GGA-PBE gives TaP (P-6m2, hexagonal) a cell volume V (2 atoms) of 31.84 Å³.
PET-OMAD-S (machine-learned potential) gives cubic antiperovskite Na3OCl a cell volume V of 90.35 Å³ and a number of formula units Z of 1.
r2SCAN meta-GGA gives PdAg (Pm-3m) a cell volume V (2 atoms) of 32.28 Å³ and a volume per atom of 16.14 Å³.
r2SCAN+SOC gives LaCu3Al2 (P6/mmm, hexagonal) a cell volume V of 100.8 Å³ and a number of formula units Z of 1.
PET-OMAD-S (machine-learned potential) predicts that Ca2RhAl (R3m) has a cell volume V (hexagonal axes) of 340.8 Å³ and a number of atoms in the cell of 12.
BLYP gives SrInAl2As (P3m1) a cell volume V (Z = 1) of 141.7 Å³ and a volume per atom of 28.33 Å³.
GGA-PBEsol gives Pt5NiCu6 (Immm, orthorhombic) a cell volume V of 309.9 Å³ and a number of atoms in the cell of 24.
r2SCANh predicts that CoVO4 (Cmcm, orthorhombic) has a cell volume V (24 atoms) of 252.0 Å³.
GGA-PBEsol predicts that Pt5NiP (P4/mmm, tetragonal) has a cell volume V of 101.6 Å³, a number of formula units Z of 1 and a volume per atom of 14.51 Å³.
HSE06 hybrid DFT gives Y3Co2Zn (P4/mmm, tetragonal) (remark: doubtful) a cell volume V of 129.1 Å³, a number of atoms in the cell of 6 and a volume per atom of 21.52 Å³.
r2SCAN meta-GGA gives Zr2Cu2SnSiAs2 (P-4m2, tetragonal) a cell volume V of 138.2 Å³ and a number of formula units Z of 1.
DFT-LDA gives CdHgTe2 (P4/mmm, tetragonal) a cell volume V of 105.5 Å³ and a number of atoms in the cell of 4.
r2SCAN meta-GGA gives K2MgGeCl6 (R-3, rhombohedral) a cell volume V (hexagonal axes) of 780.7 Å³ and a number of atoms in the cell of 30.
MACE-MPA-0 (machine-learned potential) gives Pd4Ag3Ga (I4/mmm) a cell volume V (Z = 2) of 259.3 Å³.
MACE-MPA-0 (machine-learned potential) predicts that Li9Sb2As (Cmcm) has a cell volume V of 890.7 Å³ and a number of atoms in the cell of 48.
r2SCAN+rVV10 predicts that Bi3Te2Cl5 (P3) has a cell volume V of 671.4 Å³ and a number of atoms in the cell of 20.
GGA-PBEsol predicts that YRu2GeP (I4mm) (remark: doubtful: it relaxed to a cell whose proportions differ from the given one's by over 8%) has a cell volume V of 162.6 Å³ and a number of atoms in the cell of 10.
r2SCAN meta-GGA gives MnRhVSe4 (P1, triclinic) a cell volume V (Z = 1) of 139.2 Å³ and a volume per atom of 19.88 Å³.
GGA-PBEsol gives Pb2FeSbO6 (Fm-3m, cubic) (remark: not the ground state) a cell volume V of 506.7 Å³ and a number of formula units Z of 4.
r2SCAN+rVV10 predicts that Sr2CaZn2Ge2 (R-3m, rhombohedral) has a cell volume V (hexagonal axes, 21 atoms) of 581.9 Å³.
HSE06 hybrid DFT predicts that ZrNiSi2 (P4mm, tetragonal) has a cell volume V of 59.89 Å³ and a number of formula units Z of 1.
GGA-PBEsol gives GaAlInP2As (Cm, monoclinic) a cell volume V of 544.4 Å³, a number of atoms in the cell of 24 and a volume per atom of 22.68 Å³.
GGA-PBEsol gives EuIn2As2 (P63/mmc, hexagonal) a cell volume V (Z = 2) of 268.8 Å³ and a volume per atom of 26.88 Å³.
GGA-PBEsol gives LiNaTa2S6 (Amm2, orthorhombic) a cell volume V of 574.7 Å³, a number of formula units Z of 2 and a volume per atom of 28.73 Å³.